With r²SCAN, we obtain for orthorhombic Y2BiWO8 in Cmmm a visible light transmittance of a 10 nm film of 78 %, a width of the hyperbolic region of 0.99 eV and a mean imaginary part of the interband dielectric function from 800 to 2500 nm of 0.09.